DFT results

Crystal; Symmetry; Case; Functional; Remark; Result
Fe-Pd compound Fe2Pd5; P-1, #2; -; HSE06; doubtful: the cells may be in different spin or electronic states, so their differences needn't come from the stated change; "N(E) within ~0.4 eV of E_F 0.367 states/eV per atom; DOS spin polarization near E_F -45.65 %; largest single-site spin moment (m_max) 3.735 μ_B"
strontium calcium palladium oxide (SrCa6Pd3O12); C2, #5; -; r2SCAN; -; "modulus of rigidity 58 GPa; Young's modulus (Y) 148 GPa"
CuBC4N4; P-43m, #215; -; r2SCAN; -; "modulus of rigidity 7 GPa; Young's modulus (Y) 21 GPa"
cubic TiC(100) covered by orthorhombic RuB2(100); -; -; r2SCAN+rVV10; -; "interfacial work of separation 3.32 J m-2; minimum interfacial distance 1.61 angstrom; contact potential difference Φ(RuB2) − Φ(TiC) 0.576 eV"
Cu-Ni-Ga-Al compound CuNiGaAl; P4mm, #99; on the lattice of PdNiGaAl; r2SCAN; -; "average nearest-neighbor distance 2.540 angstrom; average nearest-neighbor distance at the 14-coordinate Cu site 2.770 angstrom"
cubic GaSb; -; Be_Ga–Be_Ga pair; HSE06; -; μ_spin(q = -2) 0 μ_B
ScAg2Zn6; Immm; -; r2SCAN; -; "perceptual lightness L* 85; a* 0.00; CIELAB b* (+ yellow, − blue) 2; C* value in CIELAB color space 2"
MgGeSb2; I-42d, #122; Ge_Sb, in the growth that favours it most; r2SCAN+rVV10 with HSE06 band edges; -; "E_f(q = 0, E_F = E_VBM) 1.09 eV; E_f(q = -1, E_F = E_VBM) 1.11 eV"
KAsP2O7; P-1; -; r2SCAN; -; "modulus of rigidity 13 GPa; Young's modulus (Y) 30 GPa"
calcium yttrium sulfide (CaY4S7); Cm, #8; -; r2SCAN; -; energy separation between the two highest valence bands 0.28 eV
Nb2GeC MAX phase; P63/mmc, #194; -; PBEsol; -; volume per atom 14.1 Å³ per atom
promethium terbium indium telluride (Pm2TbIn3Te6); C2/m, #12; -; r2SCAN+rVV10; -; density of states at the Fermi level with spin-orbit coupling 0.03 per eV per atom